Computed values

crystal	symmetry	case	theory	share of the heat-carrying phonons' scattering that is by four-phonon collisions at 300 K by the Boltzmann equation in HSE06 [%]	free path beyond which half of the heat is carried at 300 K by the Boltzmann equation in HSE06 [nm]
Sn5Te6	C2/m	temperature: 300	HSE06 hybrid DFT	13.4	8.4
PtFeKO4	P2/m	temperature: 300	HSE06 hybrid DFT	12.4	33.0
tetragonal VPbO3	-	temperature: 300	HSE06 hybrid DFT	9.7	84.3